Computed values

| Compound | Symmetry | Functional | Result |
|---|---|---|---|
| Ca4Ag3AuSb4 | No. 44 | mBEEF | conventional cell volume (Z = 2) 623.4 Å³ |
| 2H-WSe2 | P63/mmc | r2SCAN+rVV10 | conventional cell volume (Z = 2) 124.0 Å³ |
| LiYMg8 | No. 156 | r2SCAN meta-GGA | conventional cell volume (10 atoms) 236.9 Å³ |
| Zn7HgSe7Te | No. 156 | r2SCAN meta-GGA | conventional cell volume 388.0 Å³; number of formula units Z 1 |
| K2CrO3 | No. 63 | r2SCAN meta-GGA | conventional cell volume (Z = 4) 429.6 Å³ |
| NbAu6Ga | No. 123 | MACE-MPA-0 (machine-learned potential) | conventional cell volume (8 atoms) 142.7 Å³; volume per atom 17.84 Å³ |
| NbAs | P-6m2 | DFT-LDA | conventional cell volume 34.06 Å³; number of formula units Z 1 |
| CoWP2 | No. 194 | PET-OMat-S (machine-learned potential) | conventional cell volume (Z = 2) 105.9 Å³ |
| CdHgBiF | No. 187 | PBE+D3 | conventional cell volume (Z = 1) 118.2 Å³ |
| Cs4CdU3O12 | Im-3m | r2SCAN meta-GGA | conventional cell volume 678.8 Å³; number of atoms in the cell 40 |
| In3NbMoS4 | No. 156 | vdW-DF3-opt2 | conventional cell volume 190.5 Å³; number of atoms in the cell 9 |
| Zr8Co2FeNi | No. 89 | HSE03 | conventional cell volume 220.8 Å³; number of formula units Z 1 |
| Hf2OsZn | No. 225 | r2SCAN meta-GGA | conventional cell volume 280.2 Å³; number of formula units Z 4 |
| CrIr2Sn | No. 225 | MACE-MPA-0 (machine-learned potential) | conventional cell volume (16 atoms) 250.1 Å³ |
| C15 ZrZn2 | - | r2SCAN+SOC | conventional cell volume 395.7 Å³; number of formula units Z 8 |
| AlGa3P2As2 | No. 42 | PET-MAD-S 1.6+D3(BJ) (machine-learned potential) | conventional cell volume 679.4 Å³; number of formula units Z 4 |
| RbBiF6 | No. 149 | HSE06 hybrid DFT | conventional cell volume 189.4 Å³; number of atoms in the cell 8; volume per atom 23.67 Å³ |
| HfCd | No. 129 | r2SCAN+rVV10 | conventional cell volume 83.64 Å³; number of atoms in the cell 4 |
| Li2AgReCl8 | P2/m | r2SCAN+rVV10 | conventional cell volume 260.5 Å³; number of atoms in the cell 12 |
| CaScHf3N5 | No. 160 | r2SCAN meta-GGA | conventional cell volume (hexagonal axes) 361.8 Å³; number of formula units Z 3; volume per atom 12.06 Å³ |
| InGaAlAs3 | No. 6 | PET-OMat-S (machine-learned potential) | conventional cell volume (Z = 2) 306.2 Å³ |
| Ba2BiVN4 | No. 99 | r2SCAN meta-GGA | conventional cell volume (8 atoms) 144.3 Å³ |
| Ag2Zn3Al3 | No. 155 | DFT-LDA | conventional cell volume (hexagonal axes) 363.6 Å³; number of atoms in the cell 24 |
| CaTaGe | No. 129 | r2SCAN meta-GGA | conventional cell volume 131.8 Å³; number of atoms in the cell 6 |
| PtP2O2 | No. 166 | vdW-DF3-opt2 | conventional cell volume (hexagonal axes, Z = 3) 232.4 Å³; volume per atom 15.49 Å³ |
| V2PdAgS4 | P-3m1 | GGA-PBEsol | conventional cell volume (8 atoms) 126.1 Å³; volume per atom 15.76 Å³ |
| rock-salt CsI | - | GGA-PBEsol | conventional cell volume (8 atoms) 447.0 Å³ |
| Co3NiSi4 | No. 146 | DFT-LDA | conventional cell volume (hexagonal axes, Z = 3) 250.9 Å³ |
| Ta4AlPb | No. 97 | PET-OMAD-S (machine-learned potential) | conventional cell volume (Z = 2) 221.7 Å³ |
| Ga2Al2NAs3 | No. 6 | GFN1-xTB (tight binding) | conventional cell volume (8 atoms) 159.8 Å³; volume per atom 19.97 Å³ |
| NaSrHfBiO6 | No. 216 | MACE-MPA-0 (machine-learned potential) | conventional cell volume (40 atoms) 574.5 Å³ |
| Mg2AlTi9N12 | No. 10 | r2SCAN meta-GGA | conventional cell volume (Z = 1) 225.8 Å³ |